[r²SCAN+rVV10] SnBS3 (P21/c): elastic constant C46 = 3.7 GPa
[PBEsol] La-Mg-Zn-Al compound LaMgZn2Al2 (P-3m1): lowest zone-center optical phonon frequency (negative if imaginary) = 69.17 cm-1, basal-plane resistivity due to electron-phonon scattering at 300 K = 37.59 micro-ohm cm, ρ_ph(300 K) along c = 29.70 micro-ohm cm, λ = 0.683, 300 K electron mean free path = 5.823 nm
[r²SCAN+rVV10 with HSE06 band edges] ML hafnium diselenide on a platinum(111) electrode (remark: this method failed a lab check: a barrier's change between two contacts, against spectra): n-type Schottky barrier = 0.451 eV, p-type Schottky barrier = 0.685 eV
[RPA@PBEsol] hafnium chromium nitride (Hf2CrN) (P63/mmc) (remark: not the ground state; doubtful: it includes the strain energy of another functional's geometry): formation energy = -0.66 eV atom⁻¹
[r2SCAN] Nb-Cr-Ir compound NbCrIr6 (P-6m2): DOS(E_F) = 0.59 per eV per atom
[r²SCAN+rVV10] ML indium monoselenide on a ruthenium dioxide (110) electrode: energy per unit area to separate the interface into unrelaxed slabs = 0.385 J m⁻², interlayer spacing at the contact = 2.27 Å, WF of the contact = 5.46 eV, E_vac(with sheet) − E_vac(without sheet) = -0.256 eV
[HSE06 with spin–orbit coupling] barium niobium oxide (BaNb2O6) (Pmma), holes: maximum S²σ/τ at 300 K = 18 ×10¹⁰ W/(m K² s), maximum S²σ/τ at 600 K = 31 ×10¹⁰ W/(m K² s), maximum S²σ/τ at 900 K = 41 ×10¹⁰ W/(m K² s)
[r²SCAN+rVV10] Cs2RbI3 (P-3m1): effective mass of electrons = 0.35 m_e
[r2SCAN] Ca-Rh-Zn compound CaRhZn2 (Cmcm) (remark: elastically unstable): elastic constant C11 = 115 GPa, elastic constant C12 = 33.9 GPa, elastic constant C13 = 57.0 GPa, elastic constant C22 = 63.8 GPa, elastic constant C23 = 15.0 GPa, elastic constant C33 = 70.1 GPa
[r²SCAN+rVV10] C12H16N2O6S2 (P21/c): V_zz(N) = 2.71 ×10²¹ V/m², quadrupole asymmetry parameter for nitrogen = 0.34, N quadrupolar coupling constant C_Q (absolute value) = 1.34 MHz, highest pure quadrupole resonance frequency of nitrogen = 1.12 MHz, V_zz(S) = -1.45 ×10²¹ V/m², quadrupole asymmetry parameter for sulfur = 0.88
[r2SCAN] PbCdSn2Se4 (C2/m): formation energy = -0.52 eV atom⁻¹
[r2SCAN] titanium selenide (Ti3Se4) (P63/m): Fermi-level DOS projected onto Ti 3d orbitals (per eV per Ti atom) = 0.79, Fermi-level DOS projected onto Se 4p orbitals (per eV per Se atom) = 0.052